Calculated properties

Ag5Bi (Cmmm)
functional: r2SCAN
mean Bader basin volume V_Bader of Ag: 18.4 Å³
mean Bader basin volume V_Bader of Bi: 24.2 Å³

LaZn3Ga3 (P2_1/m)
functional: r2SCAN
mean Bader basin volume V_Bader of La: 23.1 Å³
mean Bader basin volume V_Bader of Zn: 16.2 Å³
mean Bader basin volume V_Bader of Ga: 19.8 Å³

RbCuZrTe3 (P2_1/m)
functional: r2SCAN+rVV10
mean Bader basin volume V_Bader of Rb: 28.6 Å³
mean Bader basin volume V_Bader of Cu: 15.4 Å³
mean Bader basin volume V_Bader of Zr: 15.0 Å³
mean Bader basin volume V_Bader of Te: 42.2 Å³

CaMg4V3O12 (Cc)
functional: r2SCAN+U
mean Bader basin volume V_Bader of Ca: 11.1 Å³
mean Bader basin volume V_Bader of Mg: 4.7 Å³
mean Bader basin volume V_Bader of V: 7.6 Å³
mean Bader basin volume V_Bader of O: 14.6 Å³

C10H7ClN4O7 (P-1)
functional: r2SCAN+rVV10
mean Bader basin volume V_Bader of C: 8.2 Å³
mean Bader basin volume V_Bader of H: 4.9 Å³
mean Bader basin volume V_Bader of O: 16.5 Å³
mean Bader basin volume V_Bader of N: 11.1 Å³
mean Bader basin volume V_Bader of Cl: 25.9 Å³

Cu2HfGa (Fm-3m)
functional: r2SCAN
mean Bader basin volume V_Bader of Cu: 14.6 Å³
mean Bader basin volume V_Bader of Hf: 13.5 Å³
mean Bader basin volume V_Bader of Ga: 15.3 Å³

ScNb3Mn8 (Cm)
functional: r2SCAN
mean Bader basin volume V_Bader of Sc: 10.8 Å³
mean Bader basin volume V_Bader of Nb: 17.2 Å³
mean Bader basin volume V_Bader of Mn: 14.8 Å³

Ba2Rh5Sb4 (Fmmm)
functional: r2SCAN
mean Bader basin volume V_Bader of Ba: 26.6 Å³
mean Bader basin volume V_Bader of Rh: 21.8 Å³
mean Bader basin volume V_Bader of Sb: 23.4 Å³

Cu3GaGe (Pmmn)
functional: r2SCAN
mean Bader basin volume V_Bader of Cu: 12.3 Å³
mean Bader basin volume V_Bader of Ga: 13.8 Å³
mean Bader basin volume V_Bader of Ge: 18.0 Å³

NaCuScCl6 (C2)
functional: r2SCAN+U
mean Bader basin volume V_Bader of Na: 9.9 Å³
mean Bader basin volume V_Bader of Cu: 10.7 Å³
mean Bader basin volume V_Bader of Sc: 9.7 Å³
mean Bader basin volume V_Bader of Cl: 30.8 Å³

C5H8N12O5 (P-1)
functional: r2SCAN+rVV10
mean Bader basin volume V_Bader of C: 6.7 Å³
mean Bader basin volume V_Bader of H: 2.7 Å³
mean Bader basin volume V_Bader of O: 14.0 Å³
mean Bader basin volume V_Bader of N: 12.8 Å³

CsAlF4 (I4/mcm)
functional: r2SCAN
mean Bader basin volume V_Bader of Cs: 32.8 Å³
mean Bader basin volume V_Bader of Al: 3.1 Å³
mean Bader basin volume V_Bader of F: 14.4 Å³

Pd3Pt3In (P6_3/m)
functional: r2SCAN
mean Bader basin volume V_Bader of Pd: 14.9 Å³
mean Bader basin volume V_Bader of Pt: 17.5 Å³
mean Bader basin volume V_Bader of In: 13.1 Å³

Sc5Co4Ni (P4/mmm)
functional: r2SCAN
mean Bader basin volume V_Bader of Sc: 10.8 Å³
mean Bader basin volume V_Bader of Co: 20.3 Å³
mean Bader basin volume V_Bader of Ni: 20.2 Å³

La2Ir4GeP3 (P-4m2)
functional: r2SCAN
mean Bader basin volume V_Bader of La: 19.1 Å³
mean Bader basin volume V_Bader of Ir: 19.4 Å³
mean Bader basin volume V_Bader of Ge: 13.2 Å³
mean Bader basin volume V_Bader of P: 14.8 Å³

CsLiAm2O4 (Cmcm)
functional: r2SCAN
mean Bader basin volume V_Bader of Cs: 30.7 Å³
mean Bader basin volume V_Bader of Li: 2.9 Å³
mean Bader basin volume V_Bader of Am: 18.7 Å³
mean Bader basin volume V_Bader of O: 15.0 Å³

Ca2RhCu3Ga4 (P-4m2)
functional: r2SCAN
mean Bader basin volume V_Bader of Ca: 13.6 Å³
mean Bader basin volume V_Bader of Rh: 21.8 Å³
mean Bader basin volume V_Bader of Cu: 17.4 Å³
mean Bader basin volume V_Bader of Ga: 18.1 Å³

MnCo (Cm)
functional: r2SCAN
mean Bader basin volume V_Bader of Mn: 11.7 Å³
mean Bader basin volume V_Bader of Co: 12.7 Å³

HfRh8 (I4/mmm)
functional: r2SCAN
mean Bader basin volume V_Bader of Hf: 11.3 Å³
mean Bader basin volume V_Bader of Rh: 14.7 Å³

SrMg12 (I4/mmm)
functional: r2SCAN
mean Bader basin volume V_Bader of Sr: 23.2 Å³
mean Bader basin volume V_Bader of Mg: 19.2 Å³

Bi2SeSI2 (Pm)
functional: r2SCAN+rVV10
mean Bader basin volume V_Bader of Bi: 24.4 Å³
mean Bader basin volume V_Bader of Se: 37.0 Å³
mean Bader basin volume V_Bader of S: 33.8 Å³
mean Bader basin volume V_Bader of I: 45.9 Å³

C7H6K3N3O4PbS3 (P2_1/m)
functional: r2SCAN+rVV10
mean Bader basin volume V_Bader of K: 20.4 Å³
mean Bader basin volume V_Bader of Pb: 23.5 Å³
mean Bader basin volume V_Bader of C: 9.3 Å³
mean Bader basin volume V_Bader of O: 16.2 Å³
mean Bader basin volume V_Bader of N: 21.3 Å³
mean Bader basin volume V_Bader of H: 7.0 Å³

Sc2ZrAl (I-4m2)
functional: r2SCAN
mean Bader basin volume V_Bader of Sc: 15.0 Å³
mean Bader basin volume V_Bader of Zr: 25.9 Å³
mean Bader basin volume V_Bader of Al: 30.2 Å³

Ca2CuAg (P4/mmm)
functional: r2SCAN
mean Bader basin volume V_Bader of Ca: 15.0 Å³
mean Bader basin volume V_Bader of Cu: 30.4 Å³
mean Bader basin volume V_Bader of Ag: 33.8 Å³